First-principles data

PBEsol gives Zn₃Hg₂MgSe₆ (Cm) an energy of formation of -0.6 eV/atom. r2SCAN predicts that Ga₂Mg₂O₅ (C2/m) has an energy of formation of -2.5 eV/atom. MACE-MPA-0 (machine-learned potential) predicts that Ga₂Bi₂SrO₇ (R32) has an energy of formation of -1.9 eV/atom. r2SCAN gives BiIn₂Sr (P4/mmm) an energy of formation of -0.5 eV/atom. WC gives IrCs₄S₂O₂ (P1̄) (remark: doubtful: it includes the strain energy of another functional's geometry) an energy of formation of -1.0 eV/atom. r2SCAN predicts that Ra2PrBiO6 (R-3) has an energy of formation of -2.5 eV/atom. PBEsol gives BeNaAs (P6̄m2) an energy of formation of -0.4 eV/atom. r2SCAN+rVV10 predicts that La₃PTe₂ (P3̄m1) has an energy of formation of -1.9 eV/atom. r2SCAN gives Sn₃AgNi₂Pd₆ (C2/m) an energy of formation of -0.3 eV/atom. r2SCAN predicts that ScSeS (P1̄) has an energy of formation of -1.7 eV/atom.